First-principles data

Compound  Space group  Method  Result
La5Bi3  P63/mcm  DFT (r2SCAN)  volume of the unit cell (16 atoms) 554.2 Å³
h-zirconium ruthenium phosphide  P6̄2m  DFT (PBEsol)  cell volume (9 atoms) 134.3 Å³
LuFe7(PO4)8  P1  r²SCAN+U  cell volume (48 atoms) 758.9 Å³; volume per atom 15.81 Å³
BaPb₇S₁₂Zn₄  Pm  DFT (PBEsol)  volume of the unit cell 577.6 Å³; number of atoms in the cell 24
ordered Ge₀.₃₇₅Si₀.₆₂₅  Pm  Tersoff (force field)  unit cell volume (16 atoms) 335.3 Å³
AgLiZn₂  Fm3̄m  DFT (PBE)  unit cell volume 238.9 Å³; number of formula units Z 4; volume per atom 14.93 Å³
BeSiSb2  Fdd2  TM  cell volume (32 atoms) 768.2 Å³
ClI₅Zn₂  C2/c  r²SCANh  cell volume V 1293 Å³; number of formula units Z 4
TiO2  P3221  DFT (PBEsol)  volume of the unit cell (9 atoms) 177.3 Å³
GaS  R-3m  r²SCAN+D3(BJ)  unit cell volume (hexagonal axes, 12 atoms) 258.0 Å³; volume per atom 21.50 Å³
OSn₃Zr₅  P6₃/mcm  DFT (PBEsol)  unit cell volume (Z = 2) 346.0 Å³
C40 vanadium disilicide  -  DFT (PBEsol)  unit cell volume 112.9 Å³; number of atoms in the cell 9
GeTi₃  Cmcm  DFT (r2SCAN)  unit-cell volume 254.7 Å³; number of formula units Z 4
Ag₂AuNi  P4/mmm  TPSS  cell volume V (Z = 1) 61.80 Å³
RhSi₂Y₂  C2/m  DFT (r2SCAN)  volume of the unit cell (20 atoms) 393.1 Å³
orthorhombic CaCl2  Pnnm  DFT (r2SCAN)  cell volume V 169.9 Å³; number of atoms in the cell 6
C₂NbSc  R3̄m  MACE-MPA-0 (machine-learned potential)  conventional cell volume (hexagonal axes, Z = 3) 143.6 Å³
Cl₃I₃Rb₂Te  R3m  DFT (PBEsol)  unit cell volume (hexagonal axes, Z = 3) 1024 Å³
Zn2Al3Sb3Se2  Imm2  hybrid DFT (HSE06)  unit cell volume (20 atoms) 538.0 Å³
SSe₂Zn₃  P3m1  r²SCAN+rVV10  unit-cell volume 128.3 Å³; number of formula units Z 1
As₂O₈PbZr  I4̄  DFT (r2SCAN)  volume of the unit cell 286.1 Å³; number of formula units Z 2; volume per atom 11.92 Å³
BFeMn₂Mo  Cmcm  DFT (r2SCAN)  unit-cell volume (20 atoms) 241.0 Å³; volume per atom 12.05 Å³
Cd₃Se₂Te  Imm2  DFT (r2SCAN)  unit-cell volume (Z = 2) 370.3 Å³; volume per atom 30.86 Å³
o-MAX AlC₂Mo₂Ti  -  DFT (PBEsol)  unit cell volume (12 atoms) 142.6 Å³